Calculated properties

According to DFT (PBEsol), a (010) thin film of VCr (~10 Å slab cut parallel to {110} of the cubic parent structure, with W occupying the outermost Cr sites) has a mean nearest-neighbor separation of 2.464 angstrom, a thickness excluding van der Waals radii of 8.493 angstrom and a distance from a substituted site to the nearest host atom in the film of 2.464 angstrom.
According to HSE06 hybrid DFT, ordered Mg0.25Cd0.5Zn0.25O (space group R3m) (strained +3.6% in shear between [0001] and [11-20]) has a mean nearest-neighbor separation of 2.041 angstrom, a shortest O–X distance (X in the first shell) of 1.946 angstrom and a maximum first-shell O–neighbour separation r_max of 2.196 angstrom.